Calculations on monoclinic O₂SnF₅ (C2) with r2SCAN+rVV10 yield a shear modulus G of 15.3 GPa, an elastic modulus (E) of 38.9 GPa, a Poisson ratio (ν) of 0.27, a ρ of 3.77 g/cm³, a bulk modulus of 22.6 GPa and an A^U of 5.9.
Calculations on Y17BiIr6O36 (P1) with r2SCAN meta-GGA yield a high-frequency dielectric constant ε_∞ (r2SCAN) of 4.69.